DFT results

Y3NbO7 [Cmcm]
functional: MACE-MPA-0 (machine-learned potential)
cell volume V (44 atoms): 598.7 Å³